Within a calculation of Ce³⁺'s light (r2SCAN+U ΔSCF and a learned potential's force constants), Ca<sub>4</sub>MgAl<sub>2</sub>Si<sub>3</sub>O<sub>14</sub> [P1] (site: Ca1) is found to have a width of each of the two Ce³⁺ emission bands at 300 K of 254 meV.